Calculated properties

formula; symmetry; method; reflectance dip wavelength [nm]; R at the reflectance dip [%]
ScRuRhGa; F-43m, no. 216; DFT (r2SCAN); 440; 37
Y2B3C; Pmm2; DFT (r2SCAN); 720; 34